First-principles data

Crystal  Space group  Functional  Remark  Result
Rb3TaO4  P213  r2SCAN+rVV10  -  net moment 0.00 μB per formula unit
rock-salt gadolinium monotelluride  -  DFT-r2SCAN  -  total spin moment 0.00 μB per formula unit
TmZn  Pm-3m  RPBE  another spin order may be lower  net magnetic moment 1.62 μB per formula unit
HfTiC2  R-3m  DFT-r2SCAN  -  total magnetic moment per formula unit 0.00 μB
KLiF2  P4/nmm  DFT-r2SCAN  -  magnetic moment 0.00 μB/formula unit
KH3PO4Cl  P3  r2SCAN+rVV10  -  net magnetic moment per formula unit 0.00 μB
Cu2ZnSiSe2S2  C2  DFT-HSE06  -  total magnetic moment per formula unit 0.00 μB
KMgInSb2  Pnma  r2SCAN+rVV10  -  total spin moment per formula unit 0.00 μB
Fe3PtAl4  P4/mmm  DFT-PBEsol  -  magnetic moment 1.12 μB per formula unit
CrFe5Zn2  I4/mmm  PBEsol+SOC  doubtful; another spin order may be lower  net magnetic moment 5.16 μB/formula unit
cadmium orthosilicate  Pnma  DFT-r2SCAN  -  net magnetic moment per formula unit 0.00 μB
Sc3Ir3SnP2  P-6  DFT-r2SCAN  -  total spin moment per formula unit 0.00 μB
NaPu2F7  R-3m  DFT-r2SCAN  -  magnetic moment 0.00 μB per formula unit
gamma′-tetracobalt nitride  -  r2SCAN+rVV10  -  net magnetic moment 6.67 μB per formula unit
MnFe2Ga3  Cmmm  MS1  other calculations of this phase find no net moment  magnetic moment 6.82 μB/formula unit
rock-salt plutonium monoarsenide  -  PBEsol+SOC  other calculations of this phase find no net moment  magnetic moment 4.55 μB per formula unit
Ca2ZnN2  I4/mmm  DFT-r2SCAN  -  net moment 0.00 μB/formula unit
SmRhO3  Pnma  DFT-r2SCAN  4f moments left out  net magnetic moment 0.00 μB per formula unit
BaMg3GeN4  Cm  DFT-r2SCAN  -  total magnetic moment 0.00 μB/formula unit
BaLa2ZnO5  I4/mcm  DFT-r2SCAN  -  net moment 0.00 μB/formula unit
Tl2Sn2Te3  R-3m  optB86b-vdW  -  total spin moment per formula unit 0.00 μB
Cd15PdTe15  Pc  DFT-r2SCAN  -  magnetic moment 0.00 μB/formula unit
dimolybdenum trioxide  R-3c  DFT-r2SCAN  -  magnetic moment 0.00 μB per formula unit
ZnW2O5  Pbca  DFT-r2SCAN  -  net moment 0.00 μB per formula unit
ZnCdNi4O8  F-43m  DFT (LDA)  another spin order may be lower  total spin moment 3.44 μB/formula unit
Ba4FeGa2S6F4  Pnma  DFT-r2SCAN  -  net magnetic moment 4.00 μB per formula unit
rock-salt VO  Fm-3m  AM05  -  total spin moment 0.00 μB per formula unit
Mn4Ni15Al  P4/mmm  DFT-r2SCAN  -  magnetic moment per formula unit 22.99 μB
KHoS2  P63/mmc  r2SCAN+rVV10  4f moments left out  total spin moment per formula unit 0.00 μB
lanthanum(III) phosphate  P21/c  DFT-r2SCAN  -  magnetic moment 0.00 μB/formula unit
SrAg2SiSe4  I222  DFT-HSE06  -  total spin moment per formula unit 0.00 μB
CuSH  P-3m1  HSE06+D3  -  net moment 0.00 μB per formula unit